Simulation summary

With HSE06, we obtain for TiW2N in P4/nmm, tetragonal (remark: doubtful: the cell isn't fully relaxed) a conventional cell volume (8 atoms) of 102.6 Å³. Calculations on In2GaP3 in Imm2 with LDA yield a conventional cell volume (Z = 2) of 275.6 Å³. With r2SCAN, we obtain for cupric sulfide (CuS) in Cm, monoclinic a unit cell volume (Z = 6) of 201.2 Å³. With PBEsol, we obtain for NaLa5Te8 in I-4, tetragonal a unit-cell volume (28 atoms) of 868.6 Å³ and a volume per atom of 31.02 Å³. With PET-OMAD-S+D3(BJ) (machine-learned potential), we obtain for scheelite-type zirconium orthosilicate a unit cell volume of 231.1 Å³, a number of atoms in the cell of 24 and a volume per atom of 9.630 Å³. With r²SCAN+U, we obtain for Mg11Ni2Mn7Ge10O40 in R-3m, rhombohedral a unit cell volume (hexagonal axes) of 2190 Å³ and a number of atoms in the cell of 210. Calculations on NbMo3CN in Imm2, orthorhombic with r2SCAN yield a volume of the conventional unit cell of 148.9 Å³ and a number of formula units Z of 2. With vdW-DF-cx, we obtain for YTeCl in P4/nmm, tetragonal a cell volume (Z = 2) of 147.5 Å³.